rhombohedral In4LiI5 (R-3m)
functional: BEEF-vdW
unit cell volume (hexagonal axes): 1261 Å³
number of atoms in the cell: 30

monoclinic FeRhSe4 (P21/c)
functional: r²SCAN
unit cell volume (12 atoms): 220.8 Å³

tetragonal Cu6Fe2GeS8 (P-4m2)
functional: MACE-MPA-0 (machine-learned potential)
remark: not the ground state
unit cell volume: 298.3 Å³
number of atoms in the cell: 17
volume per atom: 17.55 Å³

hexagonal Sc2AuZnSi2 (P-6m2)
functional: SevenNet-0 (machine-learned potential)
unit cell volume (Z = 1): 106.5 Å³
volume per atom: 17.74 Å³

gamma-lithium arsenate
functional: LDA
unit cell volume: 332.3 Å³
number of atoms in the cell: 32

trigonal SrBiAsO6 (P312)
functional: r²SCAN
unit cell volume: 128.1 Å³
number of atoms in the cell: 9

orthorhombic AuRuF7 (P212121)
functional: r²SCAN+rVV10
unit cell volume: 514.4 Å³
number of atoms in the cell: 36
volume per atom: 14.29 Å³

tetragonal Ti3Si5C8 (P-4)
functional: r²SCAN
unit cell volume: 182.0 Å³
number of atoms in the cell: 16

cubic Ti2MoIr (Fm-3m)
functional: LDA
unit cell volume: 229.8 Å³
number of formula units Z: 4
volume per atom: 14.36 Å³

zero-dimensional perovskite tetracesium lead hexabromide
functional: RPBE
unit cell volume (hexagonal axes): 3365 Å³
number of atoms in the cell: 66

cubic AgCuAl2 (Fm-3m)
functional: GGA-PBE
unit cell volume: 243.7 Å³
number of formula units Z: 4
volume per atom: 15.23 Å³

2H-niobium disulfide
functional: rVV10
unit cell volume: 118.4 Å³
number of formula units Z: 2
volume per atom: 19.73 Å³

monoclinic CuAgZnSiSe2Te2 (C2)
functional: r²SCAN
unit cell volume: 405.7 Å³
number of atoms in the cell: 16

monoclinic NaLiInSbS4 (P2/m)
functional: GGA-PBEsol
unit cell volume: 162.2 Å³
number of formula units Z: 1

cinnabar phase of mercury telluride
functional: SevenNet-l3i5 (machine-learned potential)
unit cell volume (6 atoms): 179.3 Å³

monoclinic ordered W0.125Mo0.875 (P2/m)
functional: EAM (force field)
unit cell volume (8 atoms): 125.5 Å³

orthorhombic Ta3Nb3V2Ir8Ge8 (Pmm2)
functional: r²SCAN
unit cell volume: 419.3 Å³
number of formula units Z: 1

Zn2SSe (P-4m2)
functional: GGA-PBEsol
unit cell volume: 83.13 Å³
number of atoms in the cell: 4

CsCl-type LaAg
functional: revPBE
unit cell volume (2 atoms): 57.88 Å³
volume per atom: 28.94 Å³

tetragonal Tl2BeSnTe4 (I-42m)
functional: r²SCAN+rVV10
unit cell volume (Z = 2): 491.2 Å³

rhombohedral NbCo3Si4 (R3)
functional: r²SCAN
unit cell volume (hexagonal axes): 292.6 Å³
number of formula units Z: 3

La3Ti2Ge4N11 (P4)
functional: r²SCAN
unit cell volume (40 atoms): 582.8 Å³

hexagonal ordered Ta0.5Nb0.5N (P-6)
functional: GGA-PBEsol
unit cell volume: 135.0 Å³
number of atoms in the cell: 12

La2S3 (R-3c)
functional: WC
unit cell volume (hexagonal axes): 866.5 Å³
number of formula units Z: 6

tetragonal Sr2Zn4Ga3Sn (P-4m2)
functional: GGA-PBEsol
unit cell volume: 206.8 Å³
number of formula units Z: 1

hexagonal In2CN2O2 (P63/mmc)
functional: MACE-MPA-0 (machine-learned potential)
unit cell volume (14 atoms): 181.1 Å³

tetragonal CO2 (carbon dioxide) (P42/mnm)
functional: r²SCAN+D3(BJ)
remark: doubtful: two programs disagree under rVV10
unit cell volume: 83.86 Å³
number of atoms in the cell: 6
volume per atom: 13.98 Å³

VRu2Ga (Fm-3m)
functional: GGA-PBEsol
unit cell volume: 211.6 Å³
number of formula units Z: 4

cubic Ba2InNbO6 (barium indium niobate) (Fm-3m)
functional: r²SCAN
unit cell volume: 573.2 Å³
number of atoms in the cell: 40

orthorhombic Ca2MgRu2 (Immm)
functional: GGA-PBEsol
unit cell volume: 213.3 Å³
number of formula units Z: 2
volume per atom: 21.33 Å³

orthorhombic W2NiB2 (Immm)
functional: GGA-PBEsol
unit cell volume (10 atoms): 101.6 Å³
volume per atom: 10.16 Å³

wurtzite aluminum phosphide (P63mc)
functional: r²SCAN
unit cell volume (4 atoms): 82.28 Å³